{"formula": "BaTiF6(10-10) (R-3m) deposited on BaSe3(001) (P-421m)", "xc": "r2SCAN+rVV10", "interfacial work of separation [J m⁻²]": 0.414, "shortest interfacial contact distance [Å]": 2.73, "potential step due to the interface dipole [eV]": -0.918}
{"formula": "C28H22CuN4O6", "sg": "P-1, No. 2", "xc": "r2SCAN+rVV10", "2p orbital population per N atom (occupied states)": 3.3, "band center ε_2p − E_VBM of occupied N states [eV]": -5.58, "1s orbital population per H atom (occupied states)": 0.7, "band center ε_1s − E_VBM of occupied H states [eV]": -6.36, "3d orbital population per Cu atom (occupied states)": 9.3, "band center ε_3d − E_VBM of occupied Cu states [eV]": -1.94}
{"formula": "Ir2La2Ca3", "sg": "C2/m, No. 12", "xc": "DFT (r2SCAN)", "elastic modulus c11 [GPa]": 50.3, "elastic modulus c12 [GPa]": 28.2, "elastic modulus c13 [GPa]": 17.1, "elastic modulus c22 [GPa]": 82.4, "elastic modulus c23 [GPa]": 28.5, "elastic modulus c33 [GPa]": 61.3}
{"formula": "amorphous Ta2O5/GaN stack", "xc": "dielectric-dependent PBE0", "remark": "a learned potential made the glass", "calculated energy gap of the insulator [eV]": 5.68}
{"formula": "PaAuI6", "sg": "P-1, No. 2", "xc": "r2SCAN+rVV10", "distance to the convex hull [meV per atom]": 12, "cohesive energy E_c [eV per atom]": 3.19, "mass density [g/cc]": 6.04, "formation energy per atom including spin-orbit coupling [eV per atom]": -0.767}
{"formula": "PtIrMoNb", "sg": "Pmmm, No. 47", "xc": "DFT (r2SCAN)", "mean atoms-in-molecules (AIM) basin volume for Nb [Å^3]": 12.1, "mean atoms-in-molecules (AIM) basin volume for Mo [Å^3]": 13.6, "mean atoms-in-molecules (AIM) basin volume for Ir [Å^3]": 17.9, "mean atoms-in-molecules (AIM) basin volume for Pt [Å^3]": 17.9}
{"formula": "Ta2ScLuO8", "sg": "P2, No. 3", "case": "biaxial ε_∥ = +0.75%, (100) plane", "xc": "DFT (PBEsol)", "cell volume per atom [Å³/atom]": 12.1}
{"formula": "C16H14", "sg": "C2/c", "xc": "r2SCAN+rVV10", "minimum C–H interatomic distance [Å]": 1.09, "shortest C–C distance [Å]": 1.46}